Calculations on InIr2Zr in I4/mmm, tetragonal with BLYP yield a density of states N(E) averaged over approximately EF ± 0.2 eV of 0.276 states/eV per atom and a Fermi velocity averaged over the Fermi surface of 7.555 10⁵ m/s.
With SCAN, we obtain for Hf3MgC in Pm-3m, cubic a density of states N(E) averaged over approximately EF ± 0.2 eV of 0.407 states/eV per atom.
With r²SCAN, we obtain for CoVO4 in Cmmm (+2% biaxial strain in the (100) plane, other dimensions held) a density of states N(E) averaged over approximately EF ± 0.2 eV of 0.371 states/eV per atom, an energy difference ΔE with respect to the unstrained lattice of 14.07 meV atom⁻¹ and a mean in-plane stress σ∥ (positive = tensile) of 12.21 GPa.
Calculations on Al3Mo2 in I4/mmm, tetragonal (biaxially strained by +2.4% in the (001) plane, cell otherwise fixed) with HSE06 yield a density of states N(E) averaged over approximately EF ± 0.2 eV of 0.301 states/eV per atom, an energy difference ΔE with respect to the unstrained lattice of 19.41 meV atom⁻¹ and a mean in-plane stress σ∥ (positive = tensile) of 8.002 GPa.
Calculations on La2Ag3Ni in Pmm2 with HSE06 yield a density of states N(E) averaged over approximately EF ± 0.2 eV of 0.612 states/eV per atom.
With r²SCAN, we obtain for CuW in P4/mmm, tetragonal a density of states N(E) averaged over approximately EF ± 0.2 eV of 0.821 states/eV per atom, a Fermi velocity averaged over the Fermi surface of 4.870 10⁵ m/s, a Drude ħω_p (rms average over x, y and z) of 7.237 eV, an ωp (basal plane) of 7.977 eV, an intraband plasma frequency ωp (E ∥ c) of 5.467 eV and a ρ × λ (directional average) of 6.124 10⁻¹⁶ Ω m².
Calculations on ordered In0.75Ga0.25As0.75P0.25 in P4/mmm, tetragonal (-1.2% (001) biaxial strain) with HSE06 yield a density of states N(E) averaged over approximately EF ± 0.2 eV of 0.395 states/eV per atom.
Calculations on Zn4Fe3Ru in P4/mmm, tetragonal (keeping the RuFe3Al4 lattice) with LDA yield a density of states N(E) averaged over approximately EF ± 0.2 eV of 0.955 states/eV per atom, a spin polarisation of the electronic states near the Fermi level of -53.49 % and a maximum local spin moment of 2.012 μ_B.